| Compound | Symmetry | Functional | Conventional cell volume (Z = 2) [Å³] |
|---|---|---|---|
| Al4CO4 | P21 | r2SCANh | 212.4 |